When ZrTi$_{5}$N$_{8}$ [Cmmm] is calculated with DFT (r2SCAN), the unit cell volume is 301.3 Å³ and the number of formula units Z is 2.
When Hg$_{3}$Be$_{4}$S$_{3}$Te$_{4}$ [R3m] is calculated with PET-OMat-S (machine-learned potential), the unit cell volume (hexagonal axes, 42 atoms) is 1007 Å³ and the volume per atom is 23.97 Å³.
We ran DFT (r2SCAN) on Li$_{2}$Pd$_{3}$Be$_{2}$ [I4/mmm] and found that its unit cell volume (Z = 2) is 177.1 Å³.
We ran DFT (PBE) on CdZnSiS$_{4}$ [Imma] and found that its conventional cell volume (28 atoms) is 557.4 Å³.
We ran MACE-MPA-0 (machine-learned potential) on Pd$_{5}$AuBi$_{4}$ [Immm] and found that its unit cell volume is 434.7 Å³ and its number of atoms in the cell is 20.
We ran PET-OMAD-S (machine-learned potential) on NaLi3Be4Sb4 [I4mm] and found that its unit cell volume (24 atoms) is 444.0 Å³ and its volume per atom is 18.50 Å³.
When In$_{3}$Na$_{5}$O$_{4}$ [I4/mmm] is calculated with MACE-MPA-0 (machine-learned potential), the unit-cell volume is 416.8 Å³, the number of formula units Z is 2 and the volume per atom is 17.37 Å³.
When hexagonal Gd$_{2}$O$_{3}$ [P$\bar{3}$m1] is calculated with DFT (PBEsol), the unit cell volume is 69.40 Å³ and the number of atoms in the cell is 5.
We ran rev-vdW-DF2 on Sn$_{2}$VSe$_{5}$S [Cm] and found that its conventional cell volume is 433.1 Å³ and its number of atoms in the cell is 18.
We ran DFT (r2SCAN) on SrAu$_{4}$Cd$_{2}$ [I4/mmm] and found that its volume of the unit cell is 295.0 Å³, its number of atoms in the cell is 14 and its volume per atom is 21.07 Å³.
When NaO3I [R3m] is calculated with DFT (r2SCAN), the volume of the unit cell (hexagonal axes) is 263.9 Å³ and the number of formula units Z is 3.
When Au2CoSn [P-6m2] is calculated with PET-OMat-S (machine-learned potential) (remark: not the ground state; doubtful: it relaxed to a cell whose proportions differ from the given one's by over 8%), the cell volume V (Z = 1) is 81.73 Å³ and the volume per atom is 20.43 Å³.
When Cd$_{3}$Sc$_{3}$Sb$_{3}$SeS$_{2}$ [Cm] is calculated with BEEF-vdW, the unit cell volume (24 atoms) is 776.8 Å³.
We ran PET-OMAD-S (machine-learned potential) on CaMgPd$_{2}$Si$_{2}$ [P$\bar{3}$m1] and found that its cell volume (Z = 1) is 106.7 Å³.
We ran DFT (r2SCAN) on Ca$_{2}$LaAgF$_{8}$ [I4/mmm] and found that its volume of the conventional unit cell (24 atoms) is 350.9 Å³.
When FrKCl$_{2}$ [R$\bar{3}$m] is calculated with DFT (r2SCAN), the unit cell volume (hexagonal axes, Z = 3) is 454.5 Å³.